Cd1 Mg2 O6 Pu1 (No. 146)
functional: r²SCAN
unit cell volume (hexagonal axes): 365.7 Å³
number of formula units Z: 3
volume per atom: 12.19 Å³